Simulation summary

evGW0@r²SCAN run on Rb2HgSe2 [C2/m, monoclinic], keeping the Cs2HgSe2 lattice finished: calculated smallest direct gap = 3.474 eV